DFT results

Crystal & Case & Theory & Remark & Result \\
\hline
amorphous Na2Si2O5 & Ti incorporated on the Si site (Ti_Si) & HSE06 & this method missed its lab check; a learned potential made the glass; HSE06 spreads holes too much in silica & trap level σ over sites (vertical transition -1 → 0, energies from Ev) 0.18 eV; trap level σ over sites (vertical transition -2 → -1, energies from Ev) 0.38 eV \\
amorphous SiO2 & P incorporated on the O site (P_O) & HSE06 & this method missed its lab check; a learned potential made the glass; HSE06 spreads holes too much in silica & trap level σ over sites (vertical transition +1 → 0, energies from Ev) 0.51 eV; trap level σ over sites (vertical transition 0 → +1, energies from Ev) 0.28 eV; trap level σ over sites (vertical transition 0 → -1, energies from Ev) 0.13 eV; trap level σ over sites (vertical transition -1 → 0, energies from Ev) 0.17 eV \\
amorphous Si4N2O5 & Sb incorporated on the Si site (Sb_Si) & HSE06 & this method missed its lab check in oxides; a learned potential made the glass; HSE06 spreads holes too much in silica & trap level σ over sites (vertical transition +1 → 0, energies from Ev) 0.52 eV; trap level σ over sites (vertical transition 0 → +1, energies from Ev) 0.48 eV; trap level σ over sites (vertical transition 0 → -1, energies from Ev) 0.38 eV \\
amorphous Al2MgO4 & B incorporated on the Al site (B_Al) & HSE06 & this method missed its lab check; a learned potential made the glass; only 2 of 6 sites gave a value & trap level σ over sites (vertical transition +1 → 0, energies from Ev) 0.21 eV \\